{"formula": "GeNi4O7", "sg": "P63, hexagonal", "xc": "PBE+U", "total spin moment [μB per formula unit]": 0.00}
{"formula": "CrSeI", "sg": "Pmmn", "xc": "r²SCAN+rVV10", "remark": "the magnetic order is undecided", "magnetic moment per formula unit [μB]": 3.0}
{"formula": "Na4Np3PuTe8", "sg": "R-3m", "xc": "r²SCAN+rVV10", "total magnetic moment [μB per formula unit]": 17.00}
{"formula": "Cs2TlFeF6", "sg": "Fm-3m", "xc": "PBEsol", "remark": "other calculations of this phase find no net moment", "total spin moment per formula unit [μB]": 5.00}
{"formula": "LaPd2GeSb", "sg": "P4/nmm, tetragonal", "xc": "r²SCAN+rVV10", "M_tot per f.u. [μ_B]": 0.00}
{"formula": "YHf3N4", "sg": "R-3m, rhombohedral", "xc": "r2SCAN", "net magnetisation [μB per formula unit]": 0.00}
{"formula": "Cs2PdI4Br2", "sg": "Imm2, orthorhombic", "xc": "r²SCAN+rVV10", "magnetic moment per formula unit [μB]": 0.00}
{"formula": "As7TeO20", "sg": "C2, monoclinic", "xc": "r2SCAN", "total magnetic moment [μB per formula unit]": 0.00}
{"formula": "Na4CuPdF8", "sg": "P-1", "xc": "r2SCAN", "remark": "another spin order may be lower", "total spin moment [μB per formula unit]": 1.00}
{"formula": "Sr2ScIrSb2", "sg": "P-4m2, tetragonal", "xc": "r²SCAN+rVV10", "magnetic moment per formula unit [μB]": 0.00}
{"formula": "tetragonal LiYF4", "xc": "r2SCAN", "total magnetic moment per formula unit [μB]": 0.00}
{"formula": "Hg2MnReO6", "sg": "Fm-3m, cubic", "xc": "r2SCAN", "remark": "not the ground state", "magnetic moment per formula unit [μB]": 4.23}
{"formula": "MgHf2N2Se2", "sg": "R-3m, rhombohedral", "xc": "r²SCAN+rVV10", "total spin moment [μB per formula unit]": 0.00}
{"formula": "ilmenite-type LiNbO3", "xc": "r²SCAN+rVV10", "magnetic moment [μB/formula unit]": 0.00}
{"formula": "CsTh2(PO4)3", "sg": "C2/c, monoclinic", "xc": "r2SCAN", "magnetic moment [μB per formula unit]": 0.00}
{"formula": "Li5MnPt6", "sg": "Immm", "xc": "HSE12", "remark": "not the ground state", "net moment per formula unit [μB]": 4.83}